Simulation summary

Calculations on Y$_{4}$CN (space group Imma) with r²SCAN yield an E_above_hull of 40 meV per atom, an E$_{coh}$ per atom of 5.64 eV/atom and a volumetric mass density of 4.83 g/cc.

With r²SCAN, we obtain for Y$_{5}$AgGa$_{2}$ (space group I4/mcm) an E_above_hull of 24 meV per atom, an E$_{coh}$ per atom of 4.11 eV/atom and a volumetric mass density of 5.46 g/cc.

Calculations on C$_{16}$H$_{20}$FeN$_{14}$S$_{2}$ (space group P-1) with r²SCAN+rVV10 yield an E_above_hull of 214 meV per atom, an E$_{coh}$ per atom of 4.71 eV/atom and a volumetric mass density of 1.70 g/cc.

With r²SCAN+rVV10, we obtain for C$_{5}$H$_{7}$Cl$_{3}$O (space group P2$_{1}$/c) an E_above_hull of 261 meV per atom, an E$_{coh}$ per atom of 4.10 eV/atom and a volumetric mass density of 1.66 g/cc.

Calculations on C$_{16}$H$_{8}$F$_{2}$N$_{2}$O$_{2}$ (space group P2$_{1}$/c) with r²SCAN+rVV10 yield an E_above_hull of 291 meV per atom, an E$_{coh}$ per atom of 5.54 eV/atom and a volumetric mass density of 1.72 g/cc.

Calculations on PdGeRuO$_{6}$ (space group P4$_{2}$nm) with r²SCAN yield an E_above_hull of 26 meV per atom, an E$_{coh}$ per atom of 4.63 eV/atom and a volumetric mass density of 6.80 g/cc.

With r²SCAN+U, we obtain for SrCo(PO$_{4}$)$_{2}$ (space group C2/m) an E_above_hull of 88 meV per atom and a volumetric mass density of 3.91 g/cc.

With r²SCAN, we obtain for Y$_{6}$NpO$_{12}$ (space group R-3) an E_above_hull of 0.0 meV per atom, an E$_{coh}$ per atom of 7.11 eV/atom, a volumetric mass density of 6.00 g/cc and an E$_{form}$ (SOC) of -3.800 eV/atom.